First-principles data

At the DFT-LDA level, cubic CeO₂ (+1.5% biaxial strain in the (001) plane) shows a reciprocal of the direction-averaged inverse hole effective mass of 1.419 m₀.

According to GFN1-xTB (tight binding), cubic BAs (-2.4% biaxial strain in the (001) plane) has a reciprocal of the direction-averaged inverse hole effective mass of 0.200 m₀, a strain energy of 16.07 meV/atom and a ⟨σ∥⟩ (tension positive) of -8.546 GPa.

At the DFT (PBE) level, Pb₂GaNbO₆ (Amm2) shows a reciprocal of the direction-averaged inverse hole effective mass of 0.572 m₀.

According to PBE+D3(BJ), zinc-blende BP (F-43m) (-4.5% biaxial strain in the (111) plane, other dimensions held) has a reciprocal of the direction-averaged inverse hole effective mass of 0.289 m₀, a strain energy of 74.46 meV/atom and a ⟨σ∥⟩ (tension positive) of -24.96 GPa.

According to DFT-LDA, scheelite SrWO₄ (remark: doubtful) has a reciprocal of the direction-averaged inverse hole effective mass of 2.268 m₀.

According to r2SCAN meta-GGA, KTcS₄ (I4₁/a) has a reciprocal of the direction-averaged inverse hole effective mass of 1.391 m₀.

According to DFT-LDA, cubic Na₃Sb has a reciprocal of the direction-averaged inverse hole effective mass of 0.170 m₀, a VRH shear modulus G of 13.10 GPa, a polycrystalline Young's modulus (Hill) of 33.66 GPa, an elastic stiffness coefficient c11 of 30.73 GPa and an elastic stiffness coefficient c12 of 23.77 GPa.

At the vdW-DF-cx level, K₂NaCl₃ (I4/mmm) (-3% biaxial strain in the (001) plane, other dimensions held) shows a reciprocal of the direction-averaged inverse hole effective mass of 1.708 m₀, a strain energy of 9.301 meV/atom and a ⟨σ∥⟩ (tension positive) of -1.901 GPa.

According to DFT (PBE), cubic perovskite PbHfO₃ (remark: doubtful) has a reciprocal of the direction-averaged inverse hole effective mass of 1.680 m₀.

At the SCAN level, BeCdSSe (P3m1) shows a reciprocal of the direction-averaged inverse hole effective mass of 0.436 m₀.

At the DFT (PBE) level, CsLuS₂ (R-3m) shows a reciprocal of the direction-averaged inverse hole effective mass of 0.520 m₀.

According to DFT (PBEsol), CuTa₃O₈ (Pmmn) (remark: doubtful) has a reciprocal of the direction-averaged inverse hole effective mass of 5.419 m₀.

At the r2SCAN meta-GGA level, NaAsNCl (R3m) shows a reciprocal of the direction-averaged inverse hole effective mass of 0.703 m₀.

According to DFT (PBEsol), AgTlGe₂O₆ (R-3) (remark: doubtful) has a reciprocal of the direction-averaged inverse hole effective mass of 2.311 m₀.

According to DFT (PBEsol), TiCoBi (F-43m) has a reciprocal of the direction-averaged inverse hole effective mass of 0.667 m₀, a VRH shear modulus G of 59.84 GPa, a polycrystalline Young's modulus (Hill) of 156.8 GPa, an elastic stiffness coefficient c11 of 247.1 GPa and an elastic stiffness coefficient c12 of 83.28 GPa.

At the r2SCAN meta-GGA level, rocksalt LiCl (+3.6% biaxial strain in the (001) plane) (remark: doubtful) shows a reciprocal of the direction-averaged inverse hole effective mass of 1.154 m₀.

According to GLLB-SC, zincblende InP (F-43m) has a reciprocal of the direction-averaged inverse hole effective mass of 0.181 m₀. Experimentally, InP (F-43m) has a hole mass of 0.64 m_e (weighted average).

At the DFT (PBE) level, HfSiC₂ (R3m) (remark: doubtful) shows a reciprocal of the direction-averaged inverse hole effective mass of 1.162 m₀.

According to GLLB-SC, SnZnSSe (R3m) has a reciprocal of the direction-averaged inverse hole effective mass of 0.582 m₀.

According to DFT (PBE), perovskite KMgF₃ (remark: doubtful) has a reciprocal of the direction-averaged inverse hole effective mass of 2.691 m₀.

According to DFT (PBEsol), Mg₂STe (P4/mmm) (at 4 GPa) (remark: doubtful) has a reciprocal of the direction-averaged inverse hole effective mass of 0.353 m₀.

At the DFT (PBE) level, K₄AgAuBi₂ (C2/m) (+1% biaxial strain in the (100) plane, other dimensions held) shows a reciprocal of the direction-averaged inverse hole effective mass of 1.117 m₀, a strain energy of 0.553 meV/atom and a ⟨σ∥⟩ (tension positive) of 0.303 GPa.

At the PBEsol+D3(BJ) level, Ga₂AlPAs₂ (I-4m2) (-2.4% biaxial strain in the (100) plane) shows a reciprocal of the direction-averaged inverse hole effective mass of 0.200 m₀, a strain energy of 12.82 meV/atom and a ⟨σ∥⟩ (tension positive) of -4.055 GPa.

At the r2SCAN+rVV10 level, ScCl₃ (R-3) (+4.5% biaxial strain in the (0001) plane, other dimensions held) shows a reciprocal of the direction-averaged inverse hole effective mass of 1.398 m₀, a strain energy of 19.23 meV/atom and a ⟨σ∥⟩ (tension positive) of 2.480 GPa.

According to GLLB-SC, CdHg3Zn2S6 (P3m1) has a reciprocal of the direction-averaged inverse hole effective mass of 0.288 m₀.

According to DFT (PBE), YTaO₄ (P-4m2) has a reciprocal of the direction-averaged inverse hole effective mass of 1.344 m₀.

According to DFT (PBE), KO (P63/mmc) (remark: doubtful) has a reciprocal of the direction-averaged inverse hole effective mass of 2.695 m₀.

According to r2SCAN meta-GGA, HfGeZr2O8 (P1) (2 + 2 superlattice) (remark: doubtful) has a reciprocal of the direction-averaged inverse hole effective mass of 2.574 m₀.

At the PW91 level, TlAlF₄ (I4/mcm) shows a reciprocal of the direction-averaged inverse hole effective mass of 1.335 m₀.

According to DFT (PBE), Hf₂ZrS₆ (C2/m) has a reciprocal of the direction-averaged inverse hole effective mass of 0.661 m₀.

According to LAK, AlB₂N₂P (P3m1) (remark: doubtful) has a reciprocal of the direction-averaged inverse hole effective mass of 0.368 m₀.

At the DFT-LDA level, ZnSiN2 (R-3m) (+0.8% biaxial strain in the (0001) plane) shows a reciprocal of the direction-averaged inverse hole effective mass of 0.667 m₀.